First-principles data

| formula | space group | method | unit cell volume [Å³] | number of atoms in the cell |
|---|---|---|---|---|
| Mo₄RuNb | P3m1, no. 156 | PBEsol | 92.09 | 6 |